First-principles data

formula & space group & method & result \\
\hline
Ba2ScInTe5 & Cmc21 & r2SCAN+rVV10 & electron density-of-states effective mass 0.66 m_0; NC (300 K) 1.4e+19 per cm³; ΔE to next CB 0.10 eV; effective mass of holes 1.0 m_0; valence band DOS mass 1.2 m_0; NV (300 K) 3.3e+19 per cm³ \\
Fr₂PtH₄ & I4/mmm & r2SCAN+rVV10 & electron density-of-states effective mass 0.83 m_0; NC (300 K) 1.9e+19 per cm³; ΔE to next CB 1.24 eV; effective mass of holes 6.0 m_0; valence band DOS mass 11 m_0; NV (300 K) 8.6e+20 per cm³ \\
P₄O₉ & R-3c & r2SCAN+rVV10 & electron density-of-states effective mass 9.2 m_0; NC (300 K) 7e+20 per cm³; ΔE to next CB 0.00 eV; effective mass of holes 3.7 m_0; valence band DOS mass 5.4 m_0; NV (300 K) 3.2e+20 per cm³ \\
Rb₅Co₂O₄ & P-1 & DFT-r2SCAN & electron density-of-states effective mass 18 m_0; NC (300 K) 1.9e+21 per cm³; splitting between the lowest CB and the next like-spin CB 0.31 eV; valence band DOS mass 31 m_0; NV (300 K) 4.3e+21 per cm³; energy separation to the next valence band of the same spin 0.01 eV \\
LaC₂BrO₆ & C2/c & DFT-r2SCAN & electron density-of-states effective mass 13 m_0; NC (300 K) 1.1e+21 per cm³; ΔE to next CB 0.00 eV; effective mass of holes 22 m_0; valence band DOS mass 20 m_0; NV (300 K) 2.3e+21 per cm³ \\
FrSb₂ & C2/m & r2SCAN+rVV10 & electron density-of-states effective mass 0.30 m_0; NC (300 K) 4.2e+18 per cm³; ΔE to next CB 0.45 eV; effective mass of holes 0.90 m_0; valence band DOS mass 2.3 m_0; NV (300 K) 8.6e+19 per cm³ \\
SrMoON2 & P21/c & DFT-r2SCAN & electron density-of-states effective mass 1.6 m_0; NC (300 K) 5e+19 per cm³; ΔE to next CB 0.00 eV; effective mass of holes 1.3 m_0; valence band DOS mass 1.3 m_0; NV (300 K) 3.9e+19 per cm³ \\
SrCuH2F8 & P-1 & DFT-r2SCAN & electron density-of-states effective mass 17 m_0; NC (300 K) 1.7e+21 per cm³; splitting between the lowest CB and the next like-spin CB 0.54 eV; valence band DOS mass 22 m_0; NV (300 K) 2.6e+21 per cm³; energy separation to the next valence band of the same spin 0.52 eV \\
PbYIO6 & P-31c & DFT-r2SCAN & electron density-of-states effective mass 0.70 m_0; NC (300 K) 1.5e+19 per cm³; ΔE to next CB 0.74 eV; effective mass of holes 0.71 m_0; valence band DOS mass 0.69 m_0; NV (300 K) 1.4e+19 per cm³ \\
C24H40CoN2Si2 & P-1 & r2SCAN+rVV10 & electron density-of-states effective mass 9.4 m_0; NC (300 K) 7.3e+20 per cm³; splitting between the lowest CB and the next like-spin CB 1.52 eV; energy of the opposite-spin conduction band minimum above the CBM 0.54 eV; effective mass of holes 41 m_0; valence band DOS mass 8.7 m_0 \\
SrGe₃Se₄ & Pm & r2SCAN+rVV10 & electron density-of-states effective mass 0.53 m_0; NC (300 K) 9.7e+18 per cm³; ΔE to next CB 0.52 eV; effective mass of holes 0.56 m_0; valence band DOS mass 0.60 m_0; NV (300 K) 1.2e+19 per cm³ \\
C4H12Cl2FeO4 & P21/c & r2SCAN+rVV10 & electron density-of-states effective mass 22 m_0; NC (300 K) 2.5e+21 per cm³; splitting between the lowest CB and the next like-spin CB 0.25 eV; valence band DOS mass 27 m_0; NV (300 K) 3.6e+21 per cm³; energy separation to the next valence band of the same spin 1.73 eV \\